{"compound": "Sn3Au4AgSr2", "space_group": "P-4m2", "method": "DFT-r2SCAN", "energy above hull [meV/atom]": 3, "cohesive energy [eV/atom]": 3.55, "states at Fermi level [per eV per atom]": 0.35, "unenhanced Sommerfeld coefficient [mJ/(mol K²)]": 8.3, "density [g/cm³]": 9.63, "formation energy with spin-orbit coupling [eV/atom]": -0.563}
{"compound": "IrMgLa2O6", "space_group": "R-3", "method": "DFT-r2SCAN", "energy above hull [meV/atom]": 7, "cohesive energy [eV/atom]": 6.14, "states at Fermi level [per eV per atom]": 0.17, "unenhanced Sommerfeld coefficient [mJ/(mol K²)]": 3.9, "density [g/cm³]": 7.95, "formation energy with spin-orbit coupling [eV/atom]": -2.784}
{"compound": "Zn3Rh", "space_group": "I4/mmm", "method": "DFT-r2SCAN", "energy above hull [meV/atom]": 0.0, "cohesive energy [eV/atom]": 2.85, "states at Fermi level [per eV per atom]": 0.33, "unenhanced Sommerfeld coefficient [mJ/(mol K²)]": 3.08, "density [g/cm³]": 9.24}
{"compound": "SrLa2Mg", "space_group": "Immm", "method": "DFT-r2SCAN", "energy above hull [meV/atom]": 86, "cohesive energy [eV/atom]": 2.83, "states at Fermi level [per eV per atom]": 1.07, "unenhanced Sommerfeld coefficient [mJ/(mol K²)]": 10.08, "density [g/cm³]": 4.32}
{"compound": "MoO3", "space_group": "P63/m", "method": "r²SCAN, harmonic", "ratio of the lowest phonon gap's upper edge to its lower (1 if there is no gap) by r2SCAN": 1.06, "zero-point energy by r2SCAN [meV per atom]": 76.3, "vibrational entropy at 298 K by r2SCAN [J/(mol K)]": 79.6, "experiment": "MoO3 (orthorhombic, Pnma): standard entropy = 77.7 J/(mol K) (298 K)"}
{"compound": "magnesium monosulfide (MgS)", "space_group": "P63mc", "system": "initially P63mc", "method": "PET-OMAD-S (machine-learned potential)", "entropy at 298.15 K [J/(mol K)]": 53.24, "experiment": "MgS (Fm-3m): standard entropy = 50.33 J/(mol K) (298.15 K)"}
{"compound": "PdCaGe", "space_group": "Imm2", "method": "DFT-r2SCAN", "energy above hull [meV/atom]": 0.0, "cohesive energy [eV/atom]": 4.19, "states at Fermi level [per eV per atom]": 0.40, "unenhanced Sommerfeld coefficient [mJ/(mol K²)]": 2.79, "density [g/cm³]": 6.11}
{"compound": "vanadium(IV) telluride (VTe2)", "space_group": "R3m", "method": "PBEsol+DMFT", "electronic heat capacity coefficient γ [mJ/(mol K²)]": 17.841}
{"compound": "RuNiCa2O6", "space_group": "C2/m", "method": "r²SCAN+U", "energy above hull [meV/atom]": 21, "states at Fermi level [per eV per atom]": 0.47, "unenhanced Sommerfeld coefficient [mJ/(mol K²)]": 11.1, "density [g/cm³]": 4.95}
{"compound": "BaLaMnSe3", "space_group": "Cmcm", "method": "r²SCAN+rVV10", "energy above hull [meV/atom]": 105, "cohesive energy [eV/atom]": 4.85, "states at Fermi level [per eV per atom]": 0.41, "unenhanced Sommerfeld coefficient [mJ/(mol K²)]": 5.82, "density [g/cm³]": 5.55}
{"compound": "Co2SnSeS2", "space_group": "C2/m", "method": "PBEsol+DMFT", "electronic heat capacity coefficient γ [mJ/(mol K²)]": 6.288}
{"compound": "W3Ti", "space_group": "P4/mmm", "method": "PBEsol+DMFT", "electronic heat capacity coefficient γ [mJ/(mol K²)]": 6.728}
{"compound": "half-Heusler TiNiGe", "space_group": "F-43m", "method": "DFT-PBEsol", "mean linear thermal expansion coefficient at 300 K [10⁻⁶/K]": 7.999, "mean Grüneisen parameter at 300 K": 1.499, "heat capacity at constant pressure at 300 K [J/(mol K)]": 68.31, "entropy at 298.15 K [J/(mol K)]": 76.26}
{"compound": "Ga2InLa4", "space_group": "R-3m", "method": "DFT-r2SCAN", "energy above hull [meV/atom]": 112, "cohesive energy [eV/atom]": 3.90, "states at Fermi level [per eV per atom]": 1.05, "unenhanced Sommerfeld coefficient [mJ/(mol K²)]": 17.29, "density [g/cm³]": 6.31}
{"compound": "Co8N", "space_group": "Fm-3m", "method": "DFT-r2SCAN", "energy above hull [meV/atom]": 86, "cohesive energy [eV/atom]": 4.65, "states at Fermi level [per eV per atom]": 0.77, "unenhanced Sommerfeld coefficient [mJ/(mol K²)]": 16.38, "density [g/cm³]": 8.75}
{"compound": "2H-niobium(IV) telluride (NbTe2)", "space_group": "P63/mmc", "system": "two-dimensional crystal, 1 layer thick", "method": "PBEsol+DMFT", "electronic heat capacity coefficient γ [mJ/(mol K²)]": 10.149}
{"compound": "Rh4Sr2Sb3", "space_group": "Cmce", "method": "DFT-r2SCAN", "energy above hull [meV/atom]": 71, "cohesive energy [eV/atom]": 4.33, "states at Fermi level [per eV per atom]": 0.62, "unenhanced Sommerfeld coefficient [mJ/(mol K²)]": 13.23, "density [g/cm³]": 8.49, "formation energy with spin-orbit coupling [eV/atom]": -0.662}
{"compound": "Bi4Y5Sb", "space_group": "Immm", "method": "r²SCAN+rVV10", "energy above hull [meV/atom]": 1, "cohesive energy [eV/atom]": 4.66, "states at Fermi level [per eV per atom]": 0.11, "unenhanced Sommerfeld coefficient [mJ/(mol K²)]": 2.7, "density [g/cm³]": 7.56, "formation energy with spin-orbit coupling [eV/atom]": -1.179}
{"compound": "manganese distannide (MnSn2)", "space_group": "I4/mcm", "method": "DFT-r2SCAN", "vibrational entropy (50 K) [J/(mol K)]": 19.5, "vibrational entropy (100 K) [J/(mol K)]": 52.5, "vibrational entropy (200 K) [J/(mol K)]": 97.8, "vibrational entropy (298 K) [J/(mol K)]": 126.3, "vibrational entropy (600 K) [J/(mol K)]": 177.6, "vibrational entropy (1000 K) [J/(mol K)]": 215.7, "experiment": "standard entropy = 130.9 J/(mol K) (tetragonal, 298 K)"}
{"compound": "palladous sulfate (PdSO4)", "space_group": "C2/c", "method": "DFT-r2SCAN", "isochoric heat capacity (50 K) [J/(mol K)]": 18.6, "isochoric heat capacity (100 K) [J/(mol K)]": 42.0, "isochoric heat capacity (200 K) [J/(mol K)]": 75.0, "isochoric heat capacity (298 K) [J/(mol K)]": 96.6, "isochoric heat capacity (600 K) [J/(mol K)]": 128.4, "isochoric heat capacity (1000 K) [J/(mol K)]": 141.0}
{"compound": "Sr3LaWN5", "space_group": "P-1", "method": "PET-MAD, harmonic, on a structure that the potential relaxed and DFT didn't", "ratio of the lowest phonon gap's upper edge to its lower (1 if there is no gap) by a learned potential": 1.13, "zero-point energy by a learned potential [meV per atom]": 54.3, "vibrational entropy at 298 K by a learned potential [J/(mol K)]": 258}
{"compound": "Ni6CuCo", "space_group": "P4/mmm", "method": "PBEsol+DMFT", "electronic heat capacity coefficient γ [mJ/(mol K²)]": 193.20}
{"compound": "Ta2CsS4", "space_group": "Pnnm", "method": "r²SCAN+rVV10", "energy above hull [meV/atom]": 0.0, "cohesive energy [eV/atom]": 5.65, "states at Fermi level [per eV per atom]": 0.33, "unenhanced Sommerfeld coefficient [mJ/(mol K²)]": 5.46, "density [g/cm³]": 6.07, "formation energy with spin-orbit coupling [eV/atom]": -1.392}
{"compound": "CuNi2Nb", "space_group": "Pmmn", "method": "DFT-r2SCAN", "energy above hull [meV/atom]": 25, "cohesive energy [eV/atom]": 5.08, "states at Fermi level [per eV per atom]": 0.59, "unenhanced Sommerfeld coefficient [mJ/(mol K²)]": 5.52, "density [g/cm³]": 9.18}
{"compound": "anatase titanium(IV) oxide (TiO2)", "space_group": "I41/amd", "method": "PET-OMAD-S (machine-learned potential)", "mean linear thermal expansion coefficient at 300 K [10⁻⁶/K]": 6.004, "mean Grüneisen parameter at 300 K": 1.183, "heat capacity at constant pressure at 300 K [J/(mol K)]": 56.58, "entropy at 298.15 K [J/(mol K)]": 52.32, "experiment": "linear thermal expansion coefficient = 10.2 10⁻⁶/K (anatase, polycrystal), heat capacity = 55.3 J/(mol K) (anatase, 298.15 K), standard entropy = 50 J/(mol K) (anatase, 298.15 K); TiO2 (rutile, P42/mnm): Grüneisen parameter = 1.721 (298 K, thermal, from Hill average bulk modulus, ultrasonic pulse)"}
{"compound": "PtIr", "space_group": "R-3m", "method": "DFT-r2SCAN", "entropy at 298.15 K [J/(mol K)]": 78.52}
{"compound": "Sc2SbSe", "space_group": "Pmma", "method": "DFT-r2SCAN", "energy above hull [meV/atom]": 52, "cohesive energy [eV/atom]": 4.72, "states at Fermi level [per eV per atom]": 0.44, "unenhanced Sommerfeld coefficient [mJ/(mol K²)]": 4.16, "density [g/cm³]": 5.11, "formation energy with spin-orbit coupling [eV/atom]": -1.441}
{"compound": "Co2DyBC", "space_group": "I4mm", "method": "PBEsol+DMFT", "electronic heat capacity coefficient γ [mJ/(mol K²)]": 5.230}
{"compound": "SrRh3Ga2", "space_group": "P6/mmm", "method": "PBEsol+DMFT", "electronic heat capacity coefficient γ [mJ/(mol K²)]": 7.476}
{"compound": "Ru2BaSiP", "space_group": "I4mm", "method": "PBEsol+DMFT", "electronic heat capacity coefficient γ [mJ/(mol K²)]": 5.175}
{"compound": "Pa2Pt4BeSi3", "space_group": "P-4m2", "method": "DFT-r2SCAN", "energy above hull [meV/atom]": 0.0, "cohesive energy [eV/atom]": 6.32, "states at Fermi level [per eV per atom]": 0.51, "unenhanced Sommerfeld coefficient [mJ/(mol K²)]": 12.1, "density [g/cm³]": 13.23, "formation energy with spin-orbit coupling [eV/atom]": -1.003}
{"compound": "brownmillerite-type GaMnCa2O5", "space_group": "Ima2", "method": "DFT-r2SCAN", "energy above hull [meV/atom]": 0.0, "cohesive energy [eV/atom]": 5.37, "states at Fermi level [per eV per atom]": 0.07, "unenhanced Sommerfeld coefficient [mJ/(mol K²)]": 1.44, "density [g/cm³]": 4.31}